r2SCAN run on Cu₅Zr₃ (Cmcm, no. 63) finished: magnetic moment = 0.00 μB/formula unit